HSE06@PBE run on AlGa7C2O8 [P1] finished: calculated band-gap energy = 4.29 eV
r2SCAN+rVV10 run on H1 Li4 [#164] finished: calculated band-gap energy = 0.00 eV
r2SCAN+rVV10 run on Li2 Sb1 Zn1 [#225] finished: calculated band-gap energy = 0.00 eV
HSE06@PBE run on CuAu-ordered InGaP2 [P-4m2], +3% biaxial strain in the (001) plane, other dimensions held finished: calculated band-gap energy = 1.39 eV [experiment: InGaP2 (phase not stated): band gap 1.83 eV (p-type)]
HSE06 run on F3 Pb1 Rb1 [#161] finished: calculated band-gap energy = 5.15 eV
r²SCAN run on C1 O4 Rb1 Tl1 [#174] finished: calculated band-gap energy = 1.10 eV
HSE06 run on KMn2AsS [Cmcm] finished: calculated band-gap energy = 2.21 eV
PBE run on La1 O3 Y1 [#156] finished: calculated band-gap energy = 4.04 eV
DD-r2SCANH with spin-orbit coupling run on Ca1 H4 Rb2 [#139] finished: calculated band-gap energy = 6.13 eV
HSE06 run on ordered Mg₀.₇₅Zn₀.₂₅O [#123], -1.6% (001) biaxial strain finished: calculated band-gap energy = 4.47 eV
PBE run on L12 ScPt₃, uniaxial [001] strain of +3% finished: calculated band-gap energy = 0.00 eV
r²SCAN run on MgSc [Pm-3m], on the lattice of MgLa finished: calculated band-gap energy = 0.00 eV